When Mg6VO8 in Fm-3m is calculated with HSE06, the cell volume V is 591.0 Å³ and the number of atoms in the cell is 60.
When Li4BaSr in F-43m is calculated with r2SCAN, the volume of the unit cell is 826.3 Å³ and the number of formula units Z is 4.